Task: estimate the Boltzmann equation in the hybrid HSE06, with U's mass set to 48 result for trigonal Cr2O6U (P-31m) (temperature: 300, mass of: U, mass: 48.0) (remark: without scattering by spins).
Answer: b-axis lattice thermal conductivity κ_lat at 300 K with mass substitution on one element (HSE06, phonon BTE) 32.59 W/mK and lattice thermal conductivity along the c axis at 300 K (BTE, HSE06) with the atomic mass of one element altered 31.81 W/mK